First-principles data

formula	symmetry	case	method	remark	result
Sn2S2SeTe	Pm	sheet, 1 layer	r²SCAN+D3(BJ)	-	cleavage energy 0.3 J/m2
Co2Ni	Pnma	-	DFT (r2SCAN)	-	mean Bader basin volume (Co) 10.6 Å³; mean Bader basin volume (Ni) 10.9 Å³
Ba₃Si₂As₄	#15	tin on the arsenic site (Sn_As), 8f lattice site located at 0.25, 0.2, 0.29	r²SCAN+rVV10 with HSE06 band edges	further charges may be stable	transition level above valence band (+3/+1) 0.14 eV; transition level below conduction band (+3/+1) 1.19 eV; transition level above valence band (+1/0) 0.44 eV; transition level below conduction band (+1/0) 0.88 eV; transition level above valence band (0/-1) 1.00 eV; transition level below conduction band (0/-1) 0.32 eV
GeS	#11	-	rev-vdW-DF2	-	shear modulus (Hill average) 23.03 GPa; Young's modulus (Hill average) 46.14 GPa
KCuTiSe₃	#11	-	r²SCAN shifted to the HSE06 gap	-	calculated onset above band gap 0.17 eV; onset of direct absorption at 10 per μm 1.69 eV; direct absorption at 589 nm 27 per μm; efficiency of an ideal solar cell 0.5 μm thick by direct absorption 20.9 %
Zr₃Fe₂Ir	#123	-	DFT (r2SCAN)	-	site moments (Fe) 1.74 μB; site moments (Ir) -0.14 μB
Ag₂Au₃Al₂	#12	-	DFT (r2SCAN)	-	mean interband ε2 from 800 to 2500 nm 34
CuGeAsTe	#160	-	DFT (r2SCAN)	-	plasma energy 2.6 eV; root mean square Fermi speed 0.51 ×10⁶ m/s; states of both spins at Fermi level 0.24 per eV per atom; electron phonon coupling lambda 0.27; transport electron phonon coupling 0.30; phonon energy below which half of the transport coupling lies 12 meV
Co₃Ga₂Al₂	#166	-	DFT (r2SCAN)	-	nearest neighbours (Co–Al) 2.41 Å; nearest neighbours (Co–Ga) 2.42 Å
amorphous Si73Mg27 oxynitride with 69% N	-	-	r²SCAN+rVV10	a learned potential made the glass; this method failed its lab check; its conductivities tend to be low	Allen-Feldman thermal conductivity (100 K) 0.498 W/(m K); Allen-Feldman thermal conductivity (150 K) 0.782 W/(m K); Allen-Feldman thermal conductivity (200 K) 0.995 W/(m K); Allen-Feldman thermal conductivity (250 K) 1.15 W/(m K); Allen-Feldman thermal conductivity (400 K) 1.42 W/(m K); Allen-Feldman thermal conductivity (500 K) 1.51 W/(m K)
Y₄MgGe₄	#62	-	DFT (r2SCAN)	-	states at the Fermi level per eV per atom of its element (Y 4d) 0.77; states at the Fermi level per eV per atom of its element (Ge 4s) 0.013; states at the Fermi level per eV per atom of its element (Ge 4p) 0.19
FeCo₄Ga	#12	-	r²SCAN with spin–orbit coupling	-	spin magnetisation 1.67 T
Mn₃B₄	#71	-	HSE06+D3	-	net magnetic moment 1.1 μB/atom
YFe₂O₄	#2	-	r²SCAN+U shifted to the HSE06 gap	-	refractive index at 589 nm (at 30° from b) 1.61; refractive index at 589 nm (at 42° from a) 2.22; refractive index at 589 nm (at 54° from a) 2.53
SbTe₅	#10	-	DFT (r2SCAN)	-	lowest optical phonon at the zone centre (negative if imaginary) -40.36 cm⁻¹
Na4BaP2	R-3m	-	DFT (PBEsol)	-	formation energy -0.5 eV/atom
MgZnMnSiO₆	#64	-	r²SCAN+U	-	mean electron effective mass 2.40 m_e
Hf₃Pt₁₂Sn	#123	-	DFT (r2SCAN)	-	field gradient Vzz (Sn) 2.75 ×10²¹ V/m²; field gradient's asymmetry (Sn) 0.00
ordered CdGeAs₁.₅P₀.₅	#5	indium on the cadmium site (In_Cd), under the most favorable growth conditions for the defect	r²SCAN+rVV10 with HSE06 band edges	-	formation energy with Fermi level in mid gap 0.20 eV
PuVF₆	#2	-	r²SCAN+U shifted to the HSE06 gap	-	refractive index at long wavelengths 1.62; electronic permittivity 2.64; refractive index at 589 nm 1.66; birefringence at long wavelengths 0.117; birefringence at 589 nm 0.164; onset of direct absorption at 1 per μm 2.75 eV
BaScV2O8	P-3m1	-	DFT (r2SCAN)	-	states at the Fermi level 0.46 per eV per atom
Ruddlesden-Popper Ba2ZrO4	I4/mmm	-	DFT (r2SCAN)	-	density 6.02 g/cm³; energy above competing phases -9 meV/atom; cohesive energy 6.38 eV/atom
Y₄Pd₃Pb₄	#146	double counting: fixed, kelvin: 600	PBEsol+DMFT at 600 K with a fixed double counting, paramagnetic	-	paramagnet's gap by DMFT 0.0 eV; mass enhancement by DMFT 1.00; electronic heat capacity coefficient γ by DMFT, per formula unit 12.7 mJ/(mol K²); paramagnet's largest lasting local moment along one axis by DMFT 0.00 μB; largest instantaneous local moment along one axis by DMFT 0.72 μB
Ti2Nb3N5	C2/m	(010) surface, 8.6 Å film	DFT (PBEsol)	-	density of states within about 0.2 eV of the Fermi level 0.448 states/eV per atom